First-principles data

When V4S9Br4 (No. 129) is calculated with r²SCAN+rVV10 (remark: without LO-TO splitting), the highest-frequency Γ mode without LO–TO splitting is 581 cm⁻¹.